First-principles data

1. VNi6Ge (P4/mmm): r2SCAN ⟨q_Bader⟩(V) 1.17 e, ⟨q_Bader⟩(Ni) -0.22 e, ⟨q_Bader⟩(Ge) 0.14 e
2. cubic ScAs(100)/hexagonal MoSe2(0001) interface: r2SCAN+rVV10 closest atomic contact across the interface 3.52 Å, dipole-induced potential shift at the interface -0.06 eV
3. monoclinic AgAlAu3 (P2_1/c): r2SCAN silver 4d density of states at the Fermi energy per eV per silver atom 0.052, gold 5d density of states at the Fermi energy per eV per gold atom 0.075, aluminum 3p density of states at the Fermi energy per eV per aluminum atom 0.37
4. monoclinic ordered MgSnAs1.5P0.5 (C2): r2SCAN+rVV10 Mg phonon band center 245 cm⁻¹, Sn phonon band center 135 cm⁻¹, As phonon band center 161 cm⁻¹, P phonon band center 270 cm⁻¹